DFT results

We ran HSE06 on orthorhombic RhCo (Amm2) (remark: doubtful) and found that its unit cell volume (12 atoms) is 159.6 Å³.
When tetragonal Na2O8IBr (I-4m2) is calculated with MACE-MPA-0+D3(BJ) (machine-learned potential) (remark: doubtful: it relaxed to a cell whose proportions differ from the given one's by over 8%), the unit-cell volume is 385.1 Å³, the number of atoms in the cell is 24 and the volume per atom is 16.04 Å³.
When tetragonal AlCo4Fe3 (P4/mmm) is calculated with r2SCAN, the cell volume is 91.52 Å³ and the number of formula units Z is 1.
When tetragonal Li2KRbSe2 (P4mm) is calculated with r2SCAN, the volume of the conventional unit cell is 153.5 Å³ and the number of formula units Z is 1.
When tetragonal Ag2IrTi (P4/mmm) is calculated with LDA, the unit cell volume (Z = 1) is 60.48 Å³.
When BiMnF6 (P21/m) is calculated with r2SCAN+U+rVV10, the conventional cell volume is 1037 Å³ and the number of atoms in the cell is 80.
When monoclinic ZnIr5NiLi3 (Cm) is calculated with r2SCAN, the cell volume V is 263.4 Å³ and the number of atoms in the cell is 20.
We ran r2SCAN on fluorite-type cobalt disilicide (Fm-3m) and found that its volume of the unit cell is 150.0 Å³ and its number of atoms in the cell is 12.
When rhombohedral Sn3Ni4P9 (R3) is calculated with r2SCAN, the unit cell volume (hexagonal axes, 48 atoms) is 805.9 Å³ and the volume per atom is 16.79 Å³.
We ran PBE on dolomite-type CaB2SnO6 and found that its unit cell volume (hexagonal axes, Z = 3) is 342.6 Å³ and its volume per atom is 11.42 Å³.
We ran N12 on rhombohedral RhLa2 (R-3m) and found that its volume of the conventional unit cell (hexagonal axes) is 273.1 Å³ and its number of formula units Z is 3.
When cubic Ga2Rh3La5 (I213) is calculated with r2SCAN, the cell volume is 992.0 Å³, the number of atoms in the cell is 40 and the volume per atom is 24.80 Å³.
We ran PBE on ZnCdO2 (Cm) and found that its conventional cell volume is 233.1 Å³, its number of formula units Z is 4 and its volume per atom is 14.57 Å³.
When rhombohedral GaInTi4C2 (R-3m) is calculated with HSE06, the unit-cell volume (hexagonal axes) is 340.1 Å³ and the number of formula units Z is 3.
When hexagonal AgLaRaCl6 (P-6) is calculated with r2SCAN+rVV10, the volume of the unit cell (9 atoms) is 237.6 Å³ and the volume per atom is 26.40 Å³.
When Nb3W2Mo2 (Fmmm) is calculated with PBEsol, the unit cell volume is 455.3 Å³ and the number of formula units Z is 4.